Simulation summary

orthorhombic Fr2LiTaS4 (space group Fddd, orthorhombic); r2SCAN+rVV10; unit cell volume (Z = 8) 2067 Å³